DFT results

Crystal & Symmetry & Theory & Mean atoms-in-molecules (AIM) basin volume for Ti [Å^3] & Mean atoms-in-molecules (AIM) basin volume for Co [Å^3] \\
\hline
Ti2Co & Cmcm & r2SCAN & 12.3 & 18.6 \\